First-principles data

According to r2SCAN+rVV10, rhombohedral Rb₁₂KO₇ in R3̄ has an average Bader charge of Rb of 0.75 e, an average Bader charge of K of 0.81 e and an average Bader charge of O of -1.40 e.
According to r²SCAN, Zr6PtSi2 in P-62m has an average Bader charge of Zr of 1.09 e, an average Bader charge of Pt of -2.55 e and an average Bader charge of Si of -2.00 e.
According to r²SCAN, Fr3Rh2H9 in P63/mmc has an average Bader charge of Fr of 0.83 e, an average Bader charge of Rh of 0.19 e and an average Bader charge of H of -0.32 e.
According to r2SCAN+rVV10, triclinic C₁₄H₁₃BrN₂PdS in P1̄ has an average Bader charge of N of -0.58 e, an average Bader charge of H of 0.06 e, an average Bader charge of Pd of 0.52 e, an average Bader charge of C of 0.02 e, an average Bader charge of S of 0.10 e and an average Bader charge of Br of -0.53 e.
According to r²SCAN, monoclinic PtAg₂Au₄ in C2/m has an average Bader charge of Pt of -0.16 e, an average Bader charge of Ag of 0.24 e and an average Bader charge of Au of -0.08 e.
According to r2SCAN+rVV10, rhombohedral Rb₂AgInCl₆ in R3̄ has an average Bader charge of Rb of 0.89 e, an average Bader charge of Ag of 0.67 e, an average Bader charge of In of 1.72 e and an average Bader charge of Cl of -0.69 e.
According to r2SCAN+U, orthorhombic LiCuMnCl₄ in Imma has an average Bader charge of Li of 0.91 e, an average Bader charge of Cu of 0.68 e, an average Bader charge of Mn of 1.45 e and an average Bader charge of Cl of -0.76 e.
At the r2SCAN+rVV10 level, MgSn3Se4 in R-3m shows an average Bader charge of Mg of 1.66 e, an average Bader charge of Sn of 0.93 e and an average Bader charge of Se of -1.12 e.
According to r²SCAN, rhombohedral YTi₃Fe₈ in R3m has an average Bader charge of Y of 1.44 e, an average Bader charge of Ti of 1.21 e and an average Bader charge of Fe of -0.63 e.
At the r²SCAN level, monoclinic Sc₂Ni₂Zn₃ in C2/m shows an average Bader charge of Sc of 1.52 e, an average Bader charge of Ni of -1.02 e and an average Bader charge of Zn of -0.33 e.
According to r²SCAN, rhombohedral Ta₂Mn₃Fe in R3̄m has an average Bader charge of Ta of 0.76 e, an average Bader charge of Mn of -0.31 e and an average Bader charge of Fe of -0.60 e.
At the r²SCAN level, tetragonal Ca₅AuGa₂ in I4/mcm shows an average Bader charge of Ca of 1.27 e, an average Bader charge of Au of -2.56 e and an average Bader charge of Ga of -1.89 e.
According to r²SCAN, orthorhombic SrCuScS₃ in Cmcm has an average Bader charge of Sr of 1.55 e, an average Bader charge of Cu of 0.42 e, an average Bader charge of Sc of 1.86 e and an average Bader charge of S of -1.28 e.
At the r2SCAN+U+rVV10 level, K2Ti3Cl9 in P-1 shows an average Bader charge of K of 0.87 e, an average Bader charge of Ti of 1.57 e and an average Bader charge of Cl of -0.72 e.
According to r²SCAN, MgZn2-type CsNa₂ has an average Bader charge of Cs of 0.50 e and an average Bader charge of Na of -0.25 e.
According to r²SCAN, tetragonal MnRuIr₂ in P4/mmm has an average Bader charge of Mn of 0.92 e, an average Bader charge of Ru of 0.10 e and an average Bader charge of Ir of -0.51 e.
According to r²SCAN, monoclinic Sr₂V(PO₄)₃ in C2/c has an average Bader charge of Sr of 1.72 e, an average Bader charge of V of 2.44 e, an average Bader charge of P of 3.86 e and an average Bader charge of O of -1.45 e.
At the r²SCAN level, Ti3Nb2C4 in C2/m shows an average Bader charge of Ti of 1.68 e, an average Bader charge of Nb of 1.28 e and an average Bader charge of C of -1.90 e.
According to r2SCAN+rVV10, triclinic C₁₄H₁₂N₂O in P1̄ has an average Bader charge of C of 0.19 e, an average Bader charge of H of 0.10 e, an average Bader charge of O of -1.26 e and an average Bader charge of N of -1.33 e.
At the r²SCAN level, orthorhombic BaSm₂Ti₃O₁₀ in Cmcm shows an average Bader charge of Ba of 1.63 e, an average Bader charge of Sm of 2.23 e, an average Bader charge of Ti of 2.32 e and an average Bader charge of O of -1.30 e.
According to r²SCAN, tetragonal NaCuO in I4/mmm has an average Bader charge of Na of 0.86 e, an average Bader charge of Cu of 0.41 e and an average Bader charge of O of -1.27 e.
At the r2SCAN+U level, monoclinic Ra₂LaMoO₆ in C2/m shows an average Bader charge of Ra of 1.62 e, an average Bader charge of La of 2.07 e, an average Bader charge of Mo of 2.66 e and an average Bader charge of O of -1.33 e.
According to r²SCAN, tetragonal LaPdGeP in P4/nmm has an average Bader charge of La of 1.70 e, an average Bader charge of Pd of -0.50 e, an average Bader charge of Ge of 0.17 e and an average Bader charge of P of -1.37 e.
At the r2SCAN+rVV10 level, Ba3BiSb in P21/c shows an average Bader charge of Ba of 1.24 e, an average Bader charge of Bi of -1.86 e and an average Bader charge of Sb of -1.86 e.
According to r²SCAN, trigonal Li₁₇Ag₃Sn₆ in P31m has an average Bader charge of Li of 0.85 e, an average Bader charge of Ag of -0.97 e and an average Bader charge of Sn of -1.93 e.
At the r2SCAN+rVV10 level, CH10AlFN2O6P2 in Cmcm shows an average Bader charge of N of -1.24 e, an average Bader charge of H of 0.43 e, an average Bader charge of Al of 2.62 e, an average Bader charge of C of -1.33 e, an average Bader charge of P of 3.68 e and an average Bader charge of O of -1.59 e.
According to r2SCAN+rVV10, triclinic C₆H₁₆Cu₂N₂O₁₂ in P1̄ has an average Bader charge of N of -1.32 e, an average Bader charge of H of 0.50 e, an average Bader charge of Cu of 1.22 e, an average Bader charge of C of 1.20 e and an average Bader charge of O of -1.26 e.
At the r²SCAN level, orthorhombic Y₃AgC in Pnma shows an average Bader charge of Y of 1.49 e, an average Bader charge of Ag of -2.04 e and an average Bader charge of C of -2.42 e.
At the r2SCAN+rVV10 level, orthorhombic Tl₂SnTe₃ in Pnma shows an average Bader charge of Tl of 0.46 e, an average Bader charge of Sn of 0.77 e and an average Bader charge of Te of -0.56 e.
According to r²SCAN, cubic Cr₄RuPd in F4̄3m has an average Bader charge of Cr of 0.36 e, an average Bader charge of Ru of -0.68 e and an average Bader charge of Pd of -0.74 e.
At the r²SCAN level, orthorhombic RbSnH₃ in Pnma shows an average Bader charge of Rb of 0.83 e, an average Bader charge of Sn of 0.62 e and an average Bader charge of H of -0.48 e.
At the r2SCAN+rVV10 level, monoclinic AsS in C2/m shows an average Bader charge of As of 0.58 e and an average Bader charge of S of -0.58 e.